Calculated properties

crystal & space group & method & result \\
\hline
AuCu & Pm-3m & SG4 & unit cell volume (Z = 1) 28.32 Å³ \\
Zr₅S₇ & P1̄ & r²SCAN & unit cell volume (Z = 1) 240.1 Å³ \\
CoPa₂O₆ & C2/m & r2SCAN+U & conventional cell volume (Z = 2) 222.7 Å³ \\
Ga4SbP4As & R3m & GGA-PBEsol & volume of the unit cell (hexagonal axes) 668.6 Å³; number of atoms in the cell 30; volume per atom 22.29 Å³ \\
Sr₇Mo₄O₁₉ & C2/m & r2SCANh & conventional cell volume (Z = 2) 783.6 Å³; volume per atom 13.06 Å³ \\
BeMg₄Se₃Te₂ & Imm2 & GGA-PBEsol & unit cell volume 533.8 Å³; number of atoms in the cell 20; volume per atom 26.69 Å³ \\
AgSb₃ & R3̄m & r2SCAN+D3(BJ)-ATM & unit cell volume (hexagonal axes, 12 atoms) 310.6 Å³ \\
C₉H₉ClN₂O₂ & P1̄ & HSE06+D3(BJ) & unit cell volume 457.7 Å³; number of atoms in the cell 46 \\
Sc₈Ir₂Cu₃AuIn₂ & Pm & SevenNet-l3i5 (machine-learned potential) & volume of the unit cell 304.9 Å³; number of formula units Z 1 \\
Pt & Fm-3m & r2SCAN+rVV10 & conventional cell volume 60.88 Å³; number of atoms in the cell 4; volume per atom 15.22 Å³ \\
Ba₃HfSn₂O₉ & Cmmm & GGA-PBEsol & volume of the unit cell 423.0 Å³; number of atoms in the cell 30 \\
Zn₅S₃SeTe & Imm2 & Stillinger-Weber (force field) & unit cell volume (20 atoms) 445.1 Å³ \\
NiPt₃Al₆ & P3m1 & GGA-PBEsol & volume of the unit cell (Z = 1) 153.2 Å³; volume per atom 15.32 Å³ \\
Pb₂MgZn₇Sn₂O₈ & Cm & r²SCAN & volume of the conventional unit cell 640.4 Å³; number of formula units Z 2 \\
Mg₂CdO₃ & Immm & r2SCAN+rVV10 & unit cell volume 127.3 Å³; number of atoms in the cell 12; volume per atom 10.61 Å³ \\
MgBeSn2P4 & I-4 & mBEEF & volume of the conventional unit cell 356.2 Å³; number of atoms in the cell 16 \\